DFT results

alpha-quartz SiO₂ [P3₁21, #152] was studied in rigid-ion Morse (force field), where its volume of the unit cell equals 114.1 Å³ and its number of atoms in the cell equals 9.
Li₂F [P3̄m1, #164] was studied in PBE, where its volume of the unit cell (3 atoms) equals 36.80 Å³.
HfNbTi3C5 [I4mm] was studied in SevenNet-0 (machine-learned potential), where its volume of the unit cell equals 219.8 Å³ and its number of atoms in the cell equals 20.
NbGe₂ [Pnma, #62] was studied in MACE-MPA-0 (machine-learned potential), where its volume of the unit cell equals 206.6 Å³ and its number of atoms in the cell equals 12.
Pt₃CuZn₄ [Cmcm, #63] was studied in PBEsol, where its volume of the unit cell equals 437.9 Å³ and its number of formula units Z equals 4.
Within r²SCAN, ZrV₂C [P6₃/mmc, #194] is found to have a volume of the unit cell (8 atoms) of 110.1 Å³.
TlAg₂AlTe₄ [I4̄, #82] was studied in r2SCAN+rVV10, where its volume of the unit cell (16 atoms) equals 517.6 Å³ and its volume per atom equals 32.35 Å³.
Within MACE-MPA-0 (machine-learned potential), Ag3AuCu2Sn2 [Amm2] is found to have a volume of the unit cell of 287.3 Å³ and a number of formula units Z of 2.
Within SG4, Sr₃ZnIn₂ [P4/mmm, #123] is found to have a volume of the unit cell of 185.9 Å³ and a number of formula units Z of 1.
Within r²SCAN, CuZn₂AlSe₄ [I4̄, #82] is found to have a volume of the unit cell (16 atoms) of 354.1 Å³.
Within PBE, TbFe4Al8 [I4/mmm] is found to have a volume of the unit cell of 380.6 Å³ and a number of atoms in the cell of 26.
Within vdW-DF2, V₁₂Sn₂SiGe [Fm3̄, #202] is found to have a volume of the unit cell of 964.8 Å³ and a number of atoms in the cell of 64.
Ba(NH₂)₂ [I4mm, #107] was studied in r²SCAN, where its volume of the unit cell (14 atoms) equals 161.0 Å³.
Within r²SCAN, CaNiCu₂ [R3̄m, #166] is found to have a volume of the unit cell (hexagonal axes) of 545.0 Å³ and a number of atoms in the cell of 36.
La₂Si₂O₇ [C2/m, #12] was studied in r²SCAN, where its volume of the unit cell (44 atoms) equals 580.4 Å³.
Within r²SCAN, CsTmZnTe₃ [Cmcm, #63] is found to have a volume of the unit cell (Z = 4) of 868.8 Å³.
BaFeAs₂ [P2₁/m, #11] was studied in PBE, where its volume of the unit cell equals 191.9 Å³ and its number of formula units Z equals 2.
Within HSE06, Sc4Cu4Al4In3Sn [Immm] is found to have a volume of the unit cell of 579.8 Å³ and a number of atoms in the cell of 32.
UFe₄Si₄ [I4/m, #87] was studied in PBEsol (remark: not the ground state), where its volume of the unit cell equals 236.4 Å³, its number of formula units Z equals 2 and its volume per atom equals 13.13 Å³.
Within MACE-MPA-0 (machine-learned potential), Co₃PdTe₈ [C2/m, #12] is found to have a volume of the unit cell of 577.9 Å³, a number of formula units Z of 2 and a volume per atom of 24.08 Å³.
Within r²SCAN, ZrNi₆Zn₅ [P2/m, #10] is found to have a volume of the unit cell of 148.3 Å³ and a number of formula units Z of 1.
Within LDA, Sc2PdZn [Fm-3m] is found to have a volume of the unit cell (16 atoms) of 270.4 Å³.
HfGeSi₄N₈ [Pm, #6] was studied in GFN1-xTB (tight binding), where its volume of the unit cell equals 168.7 Å³, its number of formula units Z equals 1 and its volume per atom equals 12.05 Å³.
Within rev-vdW-DF2, CdGe₂HfO₅ [P3m1, #156] is found to have a volume of the unit cell (9 atoms) of 133.5 Å³.
Cd4SSeTe2 [Amm2] was studied in PBEsol, where its volume of the unit cell equals 482.9 Å³ and its number of atoms in the cell equals 16.
Within HSE06, TiCrN [P4/nmm, #129] is found to have a volume of the unit cell (6 atoms) of 60.50 Å³.
Within HSE06, scheelite CaWO₄ is found to have a volume of the unit cell (24 atoms) of 317.3 Å³.
Within LDA, CsGdZnTe₃ [Cmcm, #63] is found to have a volume of the unit cell of 805.7 Å³ and a number of formula units Z of 4.
Within PBEsol, Li₂RhSb [F4̄3m, #216] is found to have a volume of the unit cell of 236.9 Å³ and a number of atoms in the cell of 16.
Within PBE, LaZnSn [P63/mmc] is found to have a volume of the unit cell of 159.5 Å³ and a number of atoms in the cell of 6.
Within r²SCAN, ZrSi₃C₄ [Amm2, #38] is found to have a volume of the unit cell (16 atoms) of 189.4 Å³.
Within BEEF-vdW, InSeI [C2/m, #12] is found to have a volume of the unit cell of 492.4 Å³, a number of formula units Z of 4 and a volume per atom of 41.04 Å³.